{"formula": "film of Fd3̄m MgAl₂O₄ (110) on Fd3̄m CoAl₂O₄ (110)", "xc": "r2SCAN+rVV10", "ideal work of separation [J/m²]": 4.80, "shortest interatomic distance across the interface [Å]": 1.91, "interface dipole potential [eV]": -1.02}
{"formula": "wolframite-type indium tantalate", "case": "under +6.75% shear between [100] and [010]", "xc": "HSE06+BSE", "binding energy E_bind of the lowest momentum-direct exciton [eV]": 0.503, "589 nm refractive index with excitonic contributions included": 2.227}
{"formula": "PdZn₈ (110)", "sg": "#139", "case": "11.5 Å thin film", "xc": "PBEsol", "theoretical VBM–CBM gap [eV]": 0.0}
{"formula": "chalcopyrite magnesium germanium phosphide", "case": "point defect Pᵢ", "xc": "r2SCAN with HSE06 band edges", "ε(+/3+) − Ev [eV]": 0.06, "Ec − ε(+/3+) [eV]": 2.05, "ε(0/+) − Ev [eV]": 0.80, "Ec − ε(0/+) [eV]": 1.30, "ε(-/0) − Ev [eV]": 1.13, "Ec − ε(-/0) [eV]": 0.98}
{"formula": "Ti₅CuBi₃", "sg": "#193", "xc": "PBEsol+DMFT at 600 K with a fixed double counting, paramagnetic", "DMFT bandgap Eg in the PM phase [eV]": 0.0, "DMFT quasiparticle mass enhancement m*/mb": 1.28, "coefficient of the T-linear electronic heat capacity per formula unit in DMFT [mJ/(mol K²)]": 15.6, "maximum root-mean-square z component of the instantaneous local moment in DMFT [μ_B]": 1.72, "largest persistent on-site moment along one axis in the paramagnetic DMFT solution [μ_B]": 0.20}
{"formula": "RbZnAs", "sg": "P63/mmc", "xc": "HSE06", "electron effective mass [m_0]": 0.09}
{"formula": "MnFe14Ga", "sg": "Cmmm", "xc": "r2SCAN", "Drude plasma energy ħΩ_p [eV]": 4.55, "Fermi-surface rms average of vF [×10⁵ m/s]": 3.59, "product of resistivity and mean free path [×10⁻¹⁶ Ω m²]": 11.6, "minimum plasma energy ħω_p [eV]": 4.38, "maximum plasma energy ħω_p [eV]": 4.83, "product of resistivity and electron mean free path along the most favourable axis [×10⁻¹⁶ Ω m²]": 9.26}
{"formula": "SrSnS₂", "sg": "#31", "case": "neutral point defect V(S) (next to 5 Sn and 1 Sr), 32-atom supercell, referenced to the pure elements", "xc": "PBEsol", "formation energy [eV]": 2.5}
{"formula": "SrAlSiN3", "sg": "Cc", "xc": "r2SCAN", "formation energy [eV per atom]": -1.5}
{"formula": "Eu2AgInAs2H2", "sg": "P-4m2", "xc": "HSE06", "theoretical VBM–CBM gap [eV]": 0.7}
{"formula": "Hf₂Ni₃Cu₄", "sg": "#12", "xc": "r2SCAN", "occupation n_5d per Hf atom": 3.3, "centre of gravity of the occupied Hf 5d states with respect to the Fermi energy [eV]": -2.88, "occupation n_3d per Ni atom": 8.8, "centre of gravity of the occupied Ni 3d states with respect to the Fermi energy [eV]": -2.21, "occupation n_3d per Cu atom": 9.7, "centre of gravity of the occupied Cu 3d states with respect to the Fermi energy [eV]": -3.46}
{"formula": "Sc₄InSnN", "sg": "#63", "xc": "r2SCAN", "real part of the dielectric constant at a wavelength of 633 nm": 1.9, "absorptive part ε2 of the complex permittivity for 633 nm light": 15}
{"formula": "TiGeO₄", "sg": "#14", "xc": "r2SCAN", "shear modulus of elasticity [GPa]": 131, "Young's modulus (Y) [GPa]": 332, "Poisson's ratio σ": 0.27, "density ρ [g/cm³]": 5.18, "bulk modulus B [GPa]": 240, "universal elastic anisotropy (AU)": 1.0}
{"formula": "Ba₂Au₃Al", "sg": "#25", "xc": "r2SCAN", "Drude plasma energy ħΩ_p [eV]": 3.85, "Fermi-surface rms average of vF [×10⁵ m/s]": 5.33, "product of resistivity and mean free path [×10⁻¹⁶ Ω m²]": 19.2, "minimum plasma energy ħω_p [eV]": 3.23, "maximum plasma energy ħω_p [eV]": 4.40, "product of resistivity and electron mean free path along the most favourable axis [×10⁻¹⁶ Ω m²]": 15.5}
{"formula": "Zn₃Se₂S (010)", "sg": "#9", "case": "Zn₂Se₂-terminated, with Zn₂SeS beneath, from the bulk band edges", "xc": "HSE06", "surface ionisation energy [eV]": 6.4}
{"formula": "ZrMo₂B₄", "sg": "#71", "xc": "r2SCAN", "average Bader volume per Zr atom [Å3]": 10.9, "average Bader volume per Mo atom [Å3]": 13.1, "average Bader volume per B atom [Å3]": 8.7}